CoMnGe [P3m1] was studied in r2SCAN, where its mean linear thermal expansion at 300 K equals 11.1 ppm/K, its mean linear thermal expansion from 300 to 1000 K equals 11.7 ppm/K, its fully quasi harmonic thermal expansion at 300 K equals 11.8 ppm/K, its mean Gruneisen parameter at 300 K equals 1.32, its thermal pressure at 300 K equals 4.0 MPa/K and its zero point swelling equals 0.50 % of volume.
Li2PtO6H6 [P-3] was studied in r²SCAN+rVV10, where its electrons per atom (filled shells, Pt 5d) equals 7.7, its band centre from the valence band top (filled shells, Pt 5d) equals -3.18 eV, its electrons per atom (filled shells, O 2p) equals 5.0, its band centre from the valence band top (filled shells, O 2p) equals -3.70 eV, its electrons per atom (filled shells, H 1s) equals 0.3 and its band centre from the valence band top (filled shells, H 1s) equals -6.38 eV.